{"formula": "monoclinic Ba1 O15 Sn4 Ta4", "sg": "Cm", "case": "gap: G0W0, wavelength: 285, thickness: 500", "xc": "r2SCAN with independent particles and G0W0's gap, at long wavelengths", "long-wavelength refractive index (IPA)": 2.15, "static birefringence Δn (IPA)": 0.122}
{"formula": "trigonal Ge₂Sb₂Te₅ (GST)", "sg": "P3m1", "case": "gap: HSE06, wavelength: 589, thickness: 500", "xc": "r2SCAN with independent particles and HSE06's gap, at long wavelengths", "long-wavelength refractive index (IPA)": 6.50, "static birefringence Δn (IPA)": 0.877, "experiment": "Ge2Sb2Te5 (hexagonal, P-3m1): refractive index 3.9 (film, at 650 nm)"}
{"formula": "scheelite YLF", "case": "gap: HSE06, wavelength: 589, thickness: 500", "xc": "r2SCAN with independent particles and HSE06's gap, at long wavelengths", "long-wavelength refractive index (IPA)": 1.48, "static birefringence Δn (IPA)": 0.013, "experiment": "refractive index 1.477 (single crystal, at 633 nm)"}